Heusler AlZrNi2, (100) surface plane, outermost layer a half layer of Ni, subsurface ZrAl by DFT-r2SCAN → work function 4.3 eV
copper gallium telluride in R3m, (0001) surface plane, outermost layer Cu, subsurface Te by r²SCAN+rVV10 → work function 4.0 eV
BaGe3 in P63/mmc, (10-10) surface plane, outermost layer Ba, subsurface Ge by DFT-r2SCAN → work function 2.1 eV
Bi2SbTe3 in P-3m1, (0001) surface plane by r²SCAN+rVV10 → work function 4.5 eV
Sn3GaPt2Ca2 in Cm, (010) surface plane, 6.6 Å slab by DFT-r2SCAN → work function 3.9 eV
GdB2 in P6/mmm, (10-10) surface, ending in half a plane of Gd over B by DFT-r2SCAN → work function 2.7 eV
Sc2Co3Ir in P63/mmc, (10-12) surface by DFT-r2SCAN → work function 3.6 eV
Sn5Te6 in C2/m, (001) surface plane, outermost layer 3 Te, subsurface 3 Sn by r²SCAN+rVV10 → work function 5.2 eV
Ga2Co3Mn in Cmmm, (001) surface plane, outermost layer a half layer of MnGa2, subsurface 3 Co by DFT-r2SCAN → work function 4.2 eV
Li6Sr5 in Cmmm, (131) surface by DFT-r2SCAN → work function 2.8 eV
Ta3Ni2Si in Fd-3m, (111) surface, ending in 3 Ni over 3 Ta by DFT-r2SCAN → work function 4.6 eV
Heusler Ru2MnSi in Fm-3m, (100) surface, ending in MnSi over 2 Ru by DFT-r2SCAN → work function 3.1 eV
L12 Mg3In in Pm-3m, (221) surface by DFT-r2SCAN → work function 3.8 eV
ZnRh2Y2 in C2/c, (010) surface plane, 8.0 Å slab by r²SCAN+SOC → work function 3.4 eV
Hg3Zr in Pm-3m, (110) surface plane, outermost layer ZrHg, subsurface 2 Hg by DFT-r2SCAN → work function 3.7 eV
alpha-ThSi2-type lanthanum disilicide in I41/amd, (101) surface plane, outermost layer La, subsurface Si by DFT-r2SCAN → work function 2.3 eV
W2Ca2N5 in C2/m, (001) surface plane, 17.1 Å slab by DFT-r2SCAN → work function 2.8 eV
L12-ordered PtFe3, (221) surface plane by DFT-r2SCAN → work function 4.5 eV
GaCo3Sc2 in P63/mmc, (0001) surface plane by DFT-r2SCAN → work function 3.4 eV
Ta3N in R-3c, (20-25) surface plane by DFT-r2SCAN → work function 3.9 eV
MnIrGa in P63/mmc, (10-13) surface by DFT-r2SCAN → work function 4.1 eV
PbHo3N in Pm-3m, (211) surface plane by DFT-r2SCAN → work function 2.8 eV
Au2NiSc3 in P-3m1, (10-10) surface plane, 12.1 Å slab by mTASK → work function 2.7 eV
NiLaBN in P4/nmm, (111) surface plane, non-spin-polarized by DFT-r2SCAN → work function 2.5 eV